Calculated properties

According to r²SCAN+rVV10, Pb1 Se2 (space group No. 140) has a volume of the unit cell (Z = 4) of 321.0 Å³. At the DFT-r2SCAN level, In1 S4 Sc2 (space group No. 227) shows a volume of the conventional unit cell (56 atoms) of 1264 Å³. According to r²SCAN+D4, C$_4$H$_8$S$_2$Br$_2$ (space group No. 5) has a unit cell volume (32 atoms) of 433.3 Å³. At the SCAN level, NaCuMgTe2 (space group P-4m2) shows a volume of the conventional unit cell (5 atoms) of 137.2 Å³. At the r²SCAN+D4 level, SF4 (space group Fdd2) shows a cell volume V of 608.4 Å³, a number of formula units Z of 8 and a volume per atom of 15.21 Å³. At the DFT-r2SCAN level, B4 Si3 (space group No. 12) shows a cell volume (84 atoms) of 1060 Å³. According to DFT-r2SCAN, Cd2Si(P2O7)2 (space group C2/c) has a unit-cell volume (84 atoms) of 1093 Å³. According to DFT-PBEsol, Cs2 S4 Sc1 Y1 (space group No. 164) has a unit cell volume of 210.2 Å³, a number of atoms in the cell of 8 and a volume per atom of 26.27 Å³. According to revTPSS, vacancy-ordered double perovskite Cs$_2$WCl$_6$ (space group No. 225) has a cell volume of 1124 Å³ and a number of formula units Z of 4. According to r²SCAN+rVV10, Cd5 Hg3 Zr1 (space group No. 42) has a unit cell volume of 770.0 Å³ and a number of atoms in the cell of 36. At the PET-OMat-S (machine-learned potential) level, Sc2NbZn (space group P4/mmm) shows a volume of the conventional unit cell (4 atoms) of 78.83 Å³ and a volume per atom of 19.71 Å³. According to PET-MAD-S 1.6+D3(BJ) (machine-learned potential), Ba1 La2 O6 Ti1 (space group No. 155) has a unit-cell volume (hexagonal axes) of 527.3 Å³ and a number of atoms in the cell of 30. According to PET-OMAD-S (machine-learned potential), Ag1 Cd1 Ir1 Sn1 (space group No. 4) has a unit-cell volume of 146.0 Å³ and a number of formula units Z of 2. According to DFT-HSE06, NbRh2Cu (space group P4/mmm) has a conventional cell volume (4 atoms) of 55.67 Å³. According to DFT-r2SCAN, Au1 Cu1 Pd3 (space group No. 15) has a conventional cell volume (Z = 4) of 297.7 Å³ and a volume per atom of 14.88 Å³. According to DFT (LDA), PbO (space group P4/nmm) has a unit cell volume (4 atoms) of 77.66 Å³. At the MACE-MPA-0 (machine-learned potential) level, In2 Pd1 (space group No. 140) shows a conventional cell volume (Z = 4) of 253.5 Å³. According to PET-OMat-S (machine-learned potential), scheelite-type BaWO$_4$ has a unit-cell volume (Z = 4) of 424.3 Å³. At the DFT-PBEsol level, As1 B8 P3 Sb4 (space group No. 119) shows a unit cell volume (32 atoms) of 472.0 Å³ and a volume per atom of 14.75 Å³. At the SevenNet-0 (machine-learned potential) level, AlN (space group Fm-3m) shows a volume of the unit cell (Z = 4) of 67.11 Å³. At the r²SCAN+rVV10 level, In1 Li2 Ni1 (space group No. 216) shows a conventional cell volume of 231.7 Å³ and a number of formula units Z of 4. At the DFT-PBEsol level, LaPtSi (space group Fdd2) shows a volume of the conventional unit cell (24 atoms) of 518.0 Å³. According to PET-OMat-S (machine-learned potential), Al1 Ga1 N5 Y3 (space group No. 160) has a unit cell volume (hexagonal axes) of 464.3 Å³ and a number of atoms in the cell of 30. At the DFT-PBE level, zinc-blende ZnS (space group F-43m) shows a volume of the conventional unit cell (Z = 4) of 161.0 Å³ and a volume per atom of 20.13 Å³. At the DFT-r2SCAN level, B1 Si1 Ti3 (space group No. 63) shows a volume of the unit cell (Z = 4) of 283.4 Å³ and a volume per atom of 14.17 Å³. At the r²SCAN+rVV10+SOC level, Ca1 Pb4 S2 Se3 (space group No. 8) shows a unit cell volume (20 atoms) of 544.2 Å³ and a volume per atom of 27.21 Å³. At the PET-OMat-S (machine-learned potential) level, CaCu4P2 (space group P2/m) shows a cell volume V (7 atoms) of 101.7 Å³. At the DFT-HSE06 level, BaSr2Mg (space group P4/mmm) shows a cell volume of 200.3 Å³ and a number of formula units Z of 1. At the DFT-r2SCAN level, Co1 H1 O2 (space group No. 12) shows a unit cell volume of 121.6 Å³ and a number of formula units Z of 4. According to DFT-r2SCAN, Au4 Pt4 Ti1 (space group No. 8) has a cell volume (18 atoms) of 291.4 Å³. According to DFT-PBEsol, ZnTe (space group P3m1) has a volume of the conventional unit cell (Z = 10) of 558.2 Å³. According to DFT-r2SCAN, As1 Ca1 Rh1 (space group No. 109) has a unit-cell volume of 250.3 Å³ and a number of atoms in the cell of 12.